DFT results

crystal, symmetry, system, expt., theory, remark, result
Bi₃TiO₇, "C222₁, No. 20", -, -, r2SCAN, -, shortest Ti–O distance 1.88 Å; shortest Bi–O distance 2.22 Å
Lu₃C, "Immm, No. 71", -, -, r2SCAN, -, minimum optical phonon frequency ω_min at the Γ point (imaginary modes negative) 90.62 cm⁻¹
MnRh₆Pd, "P4/mmm, No. 123", -, -, r2SCAN, -, plasma energy 5.07 eV; root-mean-square Fermi velocity 3.02 ×10⁵ m/s; figure of merit ρ0λ 6.60 ×10⁻¹⁶ Ω m²; minimum plasma frequency 4.67 eV; highest plasma frequency ωp in any direction 5.26 eV; ρλ along the most favorable axis 6.37 ×10⁻¹⁶ Ω m²
LiGaPb₂O₆, "P3̄1m, No. 162", -, -, PBEsol+D3(BJ), -, computed E_gap 0.00 eV
calcium iodide, "P3̄m1, No. 164", -, "refractive index = 1.743 (at 589 nm, in the basal plane), refractive index = 1.652 (at 589 nm, along c)", r2SCAN shifted to the HSE06 gap + SOC, -, ordinary-ray index of refraction at a wavelength of 589 nm 2.00; refractive index at 589 nm for light polarized along c 1.98
Sr5Al5Sb, P-6m2, -, -, r2SCAN, -, −ε1/ε2 at 633 nm 0.10; percentage of solar radiation absorbed by an opaque slab 47 %; visible transmittance T_vis at a film thickness of 10 nm 28 %; width of the hyperbolic frequency range 0.00 eV; interband ε2 averaged over 800–2500 nm 26
Nd2Tc2O7, Fd-3m, at 600 K, -, r2SCAN, -, median heat-carrier MFP 23 nm; median vg (heat carriers) 3.3 km s⁻¹; κ-weighted median phonon relaxation time 4.9 ps
CsRbGeCl4, I4mm, +2% uniaxial strain along [110], -, PBEsol, doubtful: two programs disagree under PBEsol, minimum optical phonon frequency ω_min at the Γ point (imaginary modes negative) -33.70 cm⁻¹
ScMgAu₄Zn₂, "R3̄m, No. 166", -, -, r2SCAN, -, N(EF) with SOC 0.33 per eV per atom
MgGa₂/AlGaN₂(0001̄) contact, -, -, -, r2SCAN, -, interface energy E_int 1.02 J m-2
BaBe2CdH8, P-3m1, -, -, r2SCAN, -, E_hull 84 meV atom⁻¹; cohesive energy 2.65 eV per atom; crystal density 3.04 g/cc
CuInSiS4, I-4, In on Si's site, -, r2SCAN with HSE06 band edges, further charges may be stable, no. of unpaired e⁻ (charge 0) 1; no. of unpaired e⁻ (charge -1) 0.00
ThRe₃O₃, "Cmme, No. 67", -, -, r2SCAN, -, net magnetization 0.00 μB per atom
BaB2HfO6, R-3, -, -, r2SCAN, -, computed minimum direct band gap 5.399 eV
La₂NiScSe₅, "Cmc2₁, No. 36", -, -, r2SCAN, -, net magnetization 0.00 μB per atom
AlSiO₃, "P3̄1m, No. 162", at 600 K, -, r2SCAN, -, median heat-carrier MFP 42 nm; median vg (heat carriers) 5.8 km s⁻¹; κ-weighted median phonon relaxation time 6.7 ps